Calculated properties

Ti9N8 (P-31m), spin-orbit: if heavy by linear response in r2SCAN -> electron-phonon coupling constant 0.53
TmTa3B8 (P6/mmm) by linear response in r2SCAN -> electron-phonon coupling constant 0.43